CsTiI3 (P63/mmc) was studied in DFT-LDA, where its DOS near E_F (about ±0.2 eV) equals 0.775 states/eV per atom, its spin polarization near the Fermi level equals 82.15 % and its max. atomic spin moment m_s equals 1.157 μ_B.
Within r²SCAN+rVV10, cubic MnSe(100)/tetragonal ZnSnP2(110) is found to have a W_sep of 0.82 J/m2, a d_min (film–substrate) of 2.51 angstrom and an interface dipole barrier of -0.66 eV.
Within r²SCAN+U, CuCrF6 (R-3) is found to have a saturation magnetic polarisation J_s of 0.13 T.
Within r²SCAN+rVV10, TlAuTc2O8 (C2/m) is found to have a hole effective mass along [010] of 0.86 m₀, a hole effective mass at 2° from the c axis of 9.3 m₀ and a hole mass 2° off the bc-plane normal of 42 m₀.
As measured, Si (Fd-3m) has a refractive index of 3.42 (mid-infrared). Within r²SCAN shifted to the HSE06 gap, Si (P21/m) is found to have a refractive index for 589 nm light polarised parallel to the b-axis of 3.85, a refractive index n at 34° from [100] (λ = 589 nm) of 3.88 and a RI at 589 nm (19° from the c axis) of 4.20.
Rh5Ga6 (Immm) was studied in r2SCAN meta-GGA, where its shear modulus μ equals 74 GPa and its E equals 196 GPa.
BaIn5 (P6/mmm) was studied in r2SCAN meta-GGA, where its reflectivity at 450 nm equals 73 %, its reflectivity at 550 nm equals 75 %, its reflectivity at 633 nm equals 74 % and its reflectivity at 650 nm equals 75 %.
Within r2SCAN meta-GGA, Ti3O (P312) is found to have an rms atomic displacement of titanium per Cartesian direction at 298 K of 0.064 angstrom and an rms atomic displacement of oxygen per Cartesian direction at 298 K of 0.067 angstrom.
Within r²SCAN+rVV10, Rb5NbS4Cl2 (Amm2) is found to have an average Bader volume of Rb of 28.7 Å3, an average Bader volume of Nb of 14.5 Å3, an average Bader volume of S of 38.7 Å3 and an average Bader volume of Cl of 37.9 Å3.
tetragonal SnO(001)/cubic SiGe(110) was studied in r²SCAN+rVV10, where its W_sep equals 0.769 J/m2, its d_min (film–substrate) equals 2.61 angstrom and its interface dipole barrier equals -0.931 eV.
Within r²SCAN shifted to the HSE06 gap + SOC, Bi4O4ICl3 (P4mm) is found to have a calculated absorption onset relative to the band gap of 0.68 eV, an E_onset (direct absorption, α = 10/μm) of 3.25 eV, an α at 589 nm (direct transitions only) of 0.00 per μm and an ideal solar cell efficiency for a 0.5 μm thick absorber with direct absorption only of 7.7 %.
Within r2SCAN meta-GGA, SrMg4Si3 (P4/mmm) is found to have a shear modulus μ of 46.7 GPa, an E of 110 GPa, a lateral contraction ratio ν of 0.18, a crystal density of 2.54 g/cm³, an incompressibility K of 57.3 GPa and a universal elastic anisotropy (A_U) of 0.06.